Within r²SCAN+D3(BJ), BiTaSe4 [C2/m, No. 12] (at the lattice parameters of BiTaS4) (remark: doubtful: the result may have an error that comes from the set-up or the analysis) is found to have a mean radius of the first coordination shell around the selenium site of 2.638 angstrom.